crystal; space group; functional; result
CaMg6Ag4; P-6m2; r2SCAN; resistivity × MFP, worst axis 16.4 ×10⁻¹⁶ Ω m²
triclinic AgAsSe3; P-1; r²SCAN+rVV10; "density 5.24 g/cm3; energy relative to the most stable decomposition products 48 meV atom⁻¹; E_coh per atom 2.94 eV per atom"